DFT results

* Hf$_{2}$B$_{3}$ [Cmcm], carbon interstitial: r2SCAN meta-GGA binding energy of one added C atom -0.03 eV, volume that one added C atom takes up 8.2 Å³, change of the cell's net moment with one C atom added 0.00 μB
* Zr$_{6}$Pd$_{16}$Ge$_{7}$ [Fm-3m], carbon interstitial: r2SCAN meta-GGA binding energy of one added C atom 1.74 eV, volume that one added C atom takes up -1.1 Å³, change of the cell's net moment with one C atom added 0.00 μB